| Compound | Space group | Method | Remark | Result |
|---|---|---|---|---|
| BaZnSn2 | Cmcm, no. 63 | DFT-PBEsol | - | cell volume V 448.4 Å³; number of formula units Z 4; volume per atom 28.02 Å³ |
| Ti2Au2CuZnAl2 | P-4m2, no. 115 | PET-MAD-S 1.6 (machine-learned potential) | - | cell volume V 122.8 Å³; number of formula units Z 1; volume per atom 15.36 Å³ |
| BaSrTi2O6 | Amm2 | PET-OMAD-S+D3(BJ) (machine-learned potential) | - | cell volume V 238.7 Å³; number of atoms in the cell 20 |
| SrScSn | P4/nmm, no. 129 | PET-OMAD-S (machine-learned potential) | - | cell volume V (6 atoms) 180.1 Å³ |
| Cs2UI6 | Fm-3m | DFT (r2SCAN) | - | cell volume V (36 atoms) 1739 Å³; volume per atom 48.30 Å³ |
| CaPd2As2 | I4/mmm | RPBE | - | cell volume V (10 atoms) 201.1 Å³; volume per atom 20.11 Å³ |
| Pb2Zn2S3Te | P3m1 | WC | - | cell volume V 223.2 Å³; number of formula units Z 1 |
| GeHfO4 | Cmmm | DFT-PBE | - | cell volume V 136.3 Å³; number of atoms in the cell 12 |
| MoSiC2 | P3m1, no. 156 | DFT-PBEsol | - | cell volume V (8 atoms) 91.26 Å³; volume per atom 11.41 Å³ |
| CuBS2 | R3m, no. 160 | PET-OMat-S (machine-learned potential) | - | cell volume V (hexagonal axes) 177.1 Å³; number of atoms in the cell 12; volume per atom 14.76 Å³ |
| ThRu2Ge2 | I4/mmm, no. 139 | DFT-PBEsol | - | cell volume V (10 atoms) 178.5 Å³ |
| HgMn2SeTe2 | P3m1, no. 156 | DFT-PBEsol | not the ground state | cell volume V 177.6 Å³; number of atoms in the cell 6 |
| cubic double perovskite Ba2UZnO6 | - | hybrid DFT (HSE06) | - | cell volume V 590.7 Å³; number of atoms in the cell 40 |
| Zn2HfTiN4 | Pmc21 | HSE06+D3 | - | cell volume V 177.0 Å³; number of formula units Z 2; volume per atom 11.06 Å³ |
| BaSrSeTe | R3m, no. 160 | DFT-PBEsol | - | cell volume V (hexagonal axes) 428.4 Å³; number of formula units Z 3 |
| InAl3P3Sb | Pmm2, no. 25 | DFT-PBEsol | - | cell volume V 188.8 Å³; number of formula units Z 1 |
| Mn2CrSe4 | P-1, no. 2 | DFT (r2SCAN) | - | cell volume V 141.5 Å³; number of formula units Z 1; volume per atom 20.21 Å³ |
| ZrI2Br | Cmcm, no. 63 | r²SCAN+rVV10 | - | cell volume V 574.4 Å³; number of formula units Z 4 |
| C14H14N4O4 | P-1, no. 2 | SevenNet-l3i5+D3(BJ) (machine-learned potential) | doubtful: it relaxed to a cell whose proportions differ from the given one's by over 8% | cell volume V (Z = 1) 333.8 Å³ |
| Ti3W3Au2 | R32, no. 155 | DFT (r2SCAN) | - | cell volume V (hexagonal axes) 387.3 Å³; number of atoms in the cell 24 |
| ZnGe2S3 | P3m1, no. 156 | r²SCAN+rVV10 | - | cell volume V 124.6 Å³; number of atoms in the cell 6; volume per atom 20.76 Å³ |
| AgAl2S3I | Cm, no. 8 | OFR2 | - | cell volume V (Z = 2) 334.4 Å³ |
| HfSnS2Se2 | Cm, no. 8 | r²SCAN+D3(BJ) | - | cell volume V 294.9 Å³; number of atoms in the cell 12 |
| α-ThSi2-type CaSi2 | - | DFT-PBE | - | cell volume V (12 atoms) 249.1 Å³ |